Computed values

| crystal | space group | method | result |
|---|---|---|---|
| Ti | Fm-3m | EAM (force field) | volume of the conventional unit cell 71.69 Å³; number of atoms in the cell 4; volume per atom 17.92 Å³ |
| Li2ScBiS4 | C2/m | MACE-MPA-0 (machine-learned potential) | conventional cell volume 320.4 Å³; number of formula units Z 2 |
| Ga2NAs | R3m | MACE-MPA-0 (machine-learned potential) | unit cell volume (hexagonal axes, 12 atoms) 208.1 Å³ |
| LuIn6GaN8 | P3m1 | GGA-PBEsol | unit cell volume 241.3 Å³; number of formula units Z 1; volume per atom 15.08 Å³ |
| Ga3As2Sb | Cm | PET-OMAD-S (machine-learned potential) | unit cell volume 590.1 Å³; number of atoms in the cell 24 |
| Cs2Li5Pt10 | Amm2 | GGA-PBE | cell volume (34 atoms) 671.5 Å³; volume per atom 19.75 Å³ |
| GdN | Fm-3m | r2SCAN+D3(BJ) | unit-cell volume 121.5 Å³; number of formula units Z 4 |
| CsAgTe | P-6m2 | vdW-DF3-opt2 | volume of the unit cell (3 atoms) 110.6 Å³ |
| SnZrGe2O7 | C2 | HSE | unit cell volume 303.2 Å³; number of atoms in the cell 22 |
| ordered Ge0.5Si2.5N4 | Pm | PET-OMat-S+D3(BJ) (machine-learned potential) | volume of the conventional unit cell 150.6 Å³; number of atoms in the cell 14 |
| MnVS2 | R3m | r2SCAN+rVV10 | volume of the unit cell (hexagonal axes, 12 atoms) 215.2 Å³ |
| ScNi4Zn | F-43m | r²SCAN | unit-cell volume 299.3 Å³; number of atoms in the cell 24; volume per atom 12.47 Å³ |
| GeSi5 | P3m1 | RPBE | cell volume V 128.5 Å³; number of atoms in the cell 6 |
| Ba2LaSc3O8 | P4mm | GGA-PBE | unit cell volume (14 atoms) 213.6 Å³ |
| FeB-type ZrGe | - | r2SCAN+rVV10 | conventional cell volume (Z = 4) 149.2 Å³ |
| MgHgZn3S5 | R3m | SevenNet-l3i5+D3(BJ) (machine-learned potential) | volume of the conventional unit cell (hexagonal axes) 637.9 Å³; number of formula units Z 3 |
| MgHf3Pt2 | Fd-3m | r²SCAN | cell volume V 1830 Å³; number of formula units Z 16; volume per atom 19.06 Å³ |
| RuCu2Zn8 | C2/m | r²SCAN | unit cell volume (Z = 2) 291.5 Å³ |
| Ti3SnO8 | P2 | r²SCAN | unit cell volume (12 atoms) 127.8 Å³ |
| Mn2HfSnO6 | R3 | MACE-MPA-0 (machine-learned potential) | cell volume (hexagonal axes) 378.2 Å³; number of formula units Z 3 |
| CaAl3(BO3)4 | R32 | r²SCAN | cell volume (hexagonal axes) 546.0 Å³; number of formula units Z 3 |
| LiMgPdGa | F-43m | r2SCAN+rVV10 | volume of the conventional unit cell 243.2 Å³; number of atoms in the cell 16; volume per atom 15.20 Å³ |
| Pd4Se | P-421c | GGA-PBE | cell volume V 161.7 Å³; number of atoms in the cell 10 |
| Ba2AcNpO6 | P21/c | r2SCAN+U | conventional cell volume (Z = 2) 362.2 Å³ |
| LaRh2B2O | I4/mmm | rev-vdW-DF2 | volume of the unit cell 153.9 Å³; number of formula units Z 2 |
| Cu3Au4Al | I4/mmm | r²SCAN | volume of the unit cell (16 atoms) 237.0 Å³ |
| InGaSe2 | R3m | r²SCAN | unit cell volume (hexagonal axes) 337.0 Å³; number of formula units Z 3; volume per atom 28.08 Å³ |
| InGaAl4N5As | Cm | SOGGA11 | unit cell volume (Z = 2) 310.6 Å³ |
| In6P4AsSb | P3m1 | GFN1-xTB (tight binding) | cell volume V (Z = 1) 334.4 Å³ |
| Fr2RbH3 | I4/mmm | revTPSS | unit cell volume (12 atoms) 382.8 Å³; volume per atom 31.90 Å³ |
| WMoSi4 | Cmme | GGA-PBE | unit cell volume 328.0 Å³; number of formula units Z 4 |
| Tl-2212 (Tl2Ba2CaCu2O8) | - | optB86b-vdW | volume of the unit cell 442.2 Å³; number of formula units Z 2 |